Calculated properties

1. Ba₂Si₃O₈ (dibarium trisilicate) [#4], biaxially strained by -0.75% in the (001) plane: HSEsol+SOC (remark: doubtful) hole effective mass (harmonic mean over directions) 4.966 m_e
2. B₃N₂P [#119]: GLLB-SC (remark: doubtful) hole effective mass (harmonic mean over directions) 0.422 m_e
3. NbV₃O₁₀ [#1]: DFT-LDA (remark: doubtful) hole effective mass (harmonic mean over directions) 6.404 m_e
4. NaLi₂Ag₃C₆ [#155]: r2SCAN+D3(BJ)-ATM+SOC hole effective mass (harmonic mean over directions) 1.348 m_e, mixing enthalpy with respect to P6̄m2 LiAgC₂ and P6̄m2 NaAgC₂ 1.727 meV per atom
5. ordered In₀.₂Al₀.₈P₀.₈As₀.₂ [#160]: SCAN hole effective mass (harmonic mean over directions) 0.362 m_e
6. K₂Cd₂STeSe [#8], biaxially strained by +0.75% in the (001) plane: GGA-PBEsol (remark: doubtful) hole effective mass (harmonic mean over directions) 0.480 m_e
7. ordered Cd₀.₂Zn₀.₈S [#160]: r2SCAN+SOC hole effective mass (harmonic mean over directions) 0.615 m_e
8. MgBeGe₂As₄ [#82]: r2SCAN+rVV10+SOC hole effective mass (harmonic mean over directions) 0.203 m_e